Simulation summary

formula  symmetry  method  unscreened free-carrier plasma energy ħω_p [eV]  smallest eigenvalue of the unscreened plasma frequency tensor [eV]  position of the lowest plasmon resonance [eV]  quasi-static Q_LSPR (−ε1/ε2) at 633 nm  solar absorptance αs (opaque) [%]  T_vis of a 10 nm film [%]
ScCd7  Cmcm  DFT-r2SCAN  4.36  4.27  8.54  0.39  31  17